DFT results

Ga4 La3 (Immm) | r2SCAN | ΔHf: -0.74 eV/atom
Fe1 Pd2 Sc4 Zn1 (R-3m) | r2SCAN+rVV10 | ΔHf: -0.51 eV/atom
CaMg2S3 (Immm) | MS-B86bl | ΔHf: -1.65 eV/atom
C10H12ClN3O (P-1) | r2SCAN+rVV10 | ΔHf: -0.23 eV/atom
Mg0.75Mn0.25Se (P63mc), random mixed crystal | r2SCAN+rVV10 | ΔHf: -1.31 eV/atom
Ba1 P1 Pt2 (I41/amd) | LDA (remark: doubtful: it includes the strain energy of another functional's geometry) | ΔHf: -0.84 eV/atom
Ge3 Pb4 Si1 (Pmm2) | PBEsol | ΔHf: 0.26 eV/atom
Cu2Zn0.75Mg0.25SiSe4 (Pmn21), random alloy | r2SCAN | ΔHf: -0.53 eV/atom
Na2AuAs (Cmcm) | r2SCAN | ΔHf: -0.59 eV/atom
Ba2 O6 Se1 Sr1 (Fm-3m) | r2SCAN+D4 | ΔHf: -2.37 eV/atom
Ga2 Pd5 Y1 (Immm) | r2SCAN | ΔHf: -0.71 eV/atom
InSbS2Se (P21/m) | HSE06+D3(BJ) | ΔHf: -0.43 eV/atom
Fe4 Nb1 Ru1 (F-43m) | PBEsol | ΔHf: -0.10 eV/atom
Ga5 Si1 (P2/m) | r2SCAN | ΔHf: 0.04 eV/atom
Fe2PtAu (Pmmm) | r2SCAN | ΔHf: -0.12 eV/atom
Ge1 Si9 Sn2 (P3m1) | PBEsol+SOC (remark: doubtful: it includes the strain energy of another functional's geometry) | ΔHf: 0.11 eV/atom